Simulation summary

compound & symmetry & case & method & remark & result & measured \\
\hline
FeRu3 & C2/m & - & GGA-PBEsol & not the ground state & lowest zone-center optical phonon frequency (negative if imaginary) 117.1 cm⁻¹ & - \\
Sn$_2$CGe & P6$_3$mc & - & PET-MAD-S 1.6 (machine-learned potential) & - & lowest zone-center optical phonon frequency (negative if imaginary) 38.20 cm⁻¹ & - \\
Y$_2$Ge$_2$O$_7$ & C2/m & - & r²SCAN+D3(BJ) & - & lowest zone-center optical phonon frequency (negative if imaginary) 37.73 cm⁻¹; relative permittivity ε$_r$ (electronic contribution, averaged over directions) 3.274; zero-frequency electronic refractive index (directional average) 1.810 & Y2Ge2O7 (P41212): refractive index 1.84 \\
RuIn$_3$ & P4$_2$/mnm & +2% biaxial strain in the (110) plane & r²SCAN & - & lowest zone-center optical phonon frequency (negative if imaginary) 45.81 cm⁻¹ & - \\
InGa$_5$P$_3$Bi$_3$ & P3m1 & - & PET-OMat-S (machine-learned potential) & - & lowest zone-center optical phonon frequency (negative if imaginary) 21.05 cm⁻¹ & - \\
InGaAs$_2$ & Cm & +0.75% biaxial strain in the (001) plane & GGA-PBEsol & - & lowest zone-center optical phonon frequency (negative if imaginary) 39.94 cm⁻¹ & - \\
GeS$_2$ & I$\bar{4}$2d & -1.2% biaxial strain in the (110) plane & rev-vdW-DF2 & doubtful: it relaxed to a cell whose proportions differ from the given one's by over 8% & lowest zone-center optical phonon frequency (negative if imaginary) 96.29 cm⁻¹ & - \\
NaLiIn$_2$Te$_4$ & I$\bar{4}$ & +1.5% shear strain between [001] and [100] & r²SCAN & - & lowest zone-center optical phonon frequency (negative if imaginary) 38.00 cm⁻¹; relative permittivity ε$_r$ (electronic contribution, averaged over directions) 5.971; zero-frequency electronic refractive index (directional average) 2.444 & - \\
V$_2$TaSn & Cmcm & -2.25% biaxial strain in the (001) plane, other dimensions held & GGA-PBEsol & - & lowest zone-center optical phonon frequency (negative if imaginary) 92.60 cm⁻¹ & - \\
CsLiZnF$_6$ & P312 & - & PET-MAD-S 1.6 (machine-learned potential) & - & lowest zone-center optical phonon frequency (negative if imaginary) 60.08 cm⁻¹ & - \\
Ag$_5$Cu & P4/mmm & - & EAM (force field) & - & lowest zone-center optical phonon frequency (negative if imaginary) 58.33 cm⁻¹ & - \\
TaNi & P4/nmm & +0.75% biaxial strain in the (001) plane & HSE & - & lowest zone-center optical phonon frequency (negative if imaginary) 144.4 cm⁻¹ & - \\